Within PET-MAD-S 1.6 (machine-learned potential), LaO$_8$V$_2$Y (space group I$\bar{4}$m2) is found to have a unit cell volume (24 atoms) of 342.0 Å³. NiSn (space group P6$_3$/mmc) was studied in r2SCAN+rVV10, where its unit cell volume (Z = 2) equals 67.19 Å³ and its volume per atom equals 16.80 Å³. Within HSE06, GeO$_8$SiSn$_2$ (space group I$\bar{4}$m2) is found to have a unit cell volume (24 atoms) of 262.7 Å³. Within r2SCAN, Nb$_3$Te (space group Pm$\bar{3}$n) is found to have a unit cell volume (Z = 2) of 146.3 Å³ and a volume per atom of 18.29 Å³. AgLiTa$_2$Te$_6$ (space group C2/m) was studied in PBEsol, where its unit cell volume (20 atoms) equals 493.6 Å³ and its volume per atom equals 24.68 Å³. Within r2SCAN, Cu$_4$FeS$_3$Se (space group Cm) is found to have a unit cell volume of 310.2 Å³ and a number of formula units Z of 2. Within PBEsol, Ba$_2$In$_2$Sr (space group P$\bar{3}$m1) is found to have a unit cell volume (Z = 1) of 203.0 Å³. BaSr5ZrO8 (space group Immm) was studied in PBEsol, where its unit cell volume equals 530.1 Å³ and its number of atoms in the cell equals 30. Within r2SCAN, Cm$_2$Ni$_2$Cu (space group Immm) is found to have a unit cell volume of 180.1 Å³ and a number of atoms in the cell of 10. Within r2SCAN+rVV10, Ba$_3$InS$_6$Tb (space group R$\bar{3}$c) is found to have a unit cell volume (hexagonal axes, Z = 6) of 1750 Å³ and a volume per atom of 26.51 Å³. BC$_2$N (space group P222$_1$) was studied in MACE-MPA-0 (machine-learned potential), where its unit cell volume (8 atoms) equals 47.81 Å³. AlB3Sb4 (space group R3m) was studied in PBEsol, where its unit cell volume (hexagonal axes, Z = 3) equals 485.4 Å³ and its volume per atom equals 20.23 Å³. Within PET-OMat-S (machine-learned potential), AsCr$_2$P (space group Pmn2$_1$) is found to have a unit cell volume (8 atoms) of 106.8 Å³. Cr$_2$NiO$_8$Rb (space group P$\bar{3}$) was studied in r2SCAN+U, where its unit cell volume equals 175.0 Å³ and its number of formula units Z equals 1. ErPS$_4$ (space group I4$_1$/amd) was studied in PBEsol, where its unit cell volume (Z = 4) equals 544.4 Å³. rock-salt SnSe (space group Fm-3m) was studied in PBE, where its unit cell volume (8 atoms) equals 222.4 Å³ and its volume per atom equals 27.80 Å³.